First-principles data

formula & space group & theory & result \\
\hline
RuSe2 (ruthenium selenide) & P2_1/m, monoclinic & r²SCAN+rVV10 & unit cell volume (Z = 2) 121.0 Å³ \\
W2FeB6 (tungsten iron boride) & R-3m, rhombohedral & r2SCAN & unit cell volume (hexagonal axes, Z = 3) 245.4 Å³ \\
Lu2SiSe & R-3m, rhombohedral & HSEsol+SOC & unit cell volume (hexagonal axes, Z = 3) 270.5 Å³ \\
ordered Pb4CdTe0.5S1.5Se3 & Pm, monoclinic & PBEsol & unit cell volume (20 atoms) 534.6 Å³; volume per atom 26.73 Å³ \\
C16H15AgClN3 & P-1, triclinic & r²SCAN+rVV10 & unit cell volume (72 atoms) 738.0 Å³ \\
AuF3 (gold fluoride) & P6_322, hexagonal & HISS & unit cell volume (Z = 2) 117.6 Å³; volume per atom 14.71 Å³ \\
intermetallic Hf2PdIr & Fm-3m, cubic & r²SCAN-L & unit cell volume 285.1 Å³; number of formula units Z 4; volume per atom 17.82 Å³ \\
Zr2WMoS8 (zirconium tungsten molybdenum sulfide) & Pmm2, orthorhombic & r²SCAN+D3(BJ) & unit cell volume 240.0 Å³; number of formula units Z 1 \\
V3Mn & Pm-3n & r2SCAN & unit cell volume (8 atoms) 104.5 Å³ \\
Ca2HgO3 (calcium mercury oxide) & P-3m1, trigonal & HSE06 & unit cell volume 84.10 Å³; number of formula units Z 1; volume per atom 14.02 Å³ \\
Ba2SrHf3O9 (barium strontium hafnium oxide) & Pmm2, orthorhombic & PBEsol & unit cell volume (Z = 1) 212.9 Å³ \\
Mn6Ti5Ge7O30 & P-1, triclinic & r²SCAN+U & unit cell volume 575.5 Å³; number of atoms in the cell 48 \\